First-principles data

[r2SCAN meta-GGA] SrSiF6·2H2O [C2/m]: formation energy per atom = -2.59 eV per atom